{"compound": "CrSeBr", "space_group": "Pmmn, #59", "method": "HSE06", "calculated electronic band gap of a single layer [eV]": 1.19}
{"compound": "Ge-Se-Ga glass (36 at.% Se and 20 at.% Ga, balance Ge)", "method": "r2SCAN+rVV10", "remark": "a learned potential made the glass", "harmonic lattice specific heat CV at 500 K [J/(g K)]": 0.329, "harmonic lattice specific heat CV at 600 K [J/(g K)]": 0.331}
{"compound": "Mg3Pt4Al", "space_group": "P4/mmm, #123", "method": "r2SCAN", "unscreened plasma energy of the conduction electrons [eV]": 6.10, "lowest-energy plasmon [eV]": 18.08, "plasmonic figure of merit −ε′/ε″ at 633 nm": 0.53, "αs (opaque sample) [%]": 33, "T_vis of a 10 nm film [%]": 30, "hyperbolic spectral bandwidth Δ(ħω) [eV]": 0.00}
{"compound": "La3RuAl3Sn2", "space_group": "P-62m, #189", "method": "r2SCAN", "ρλ product along the least favorable axis [×10⁻¹⁶ Ω m²]": 35.2}
{"compound": "Ba2Pt4ZnSb3", "space_group": "P-4m2, #115", "method": "r2SCAN", "g(EF) [per eV per atom]": 0.44}
{"compound": "Cu4SnSb", "space_group": "R-3m", "method": "r2SCAN", "remark": "without LO-TO splitting", "ω_max(Γ) [cm-1]": 229}
{"compound": "Sc6ZnP2", "space_group": "P-62m", "method": "r2SCAN", "shortest Sc–Zn bond length [Å]": 2.70, "shortest Sc–P bond length [Å]": 2.72}
{"compound": "ZrNbGa6", "space_group": "P4/mmm, #123", "method": "r2SCAN", "calculated E_gap [eV]": 0.00}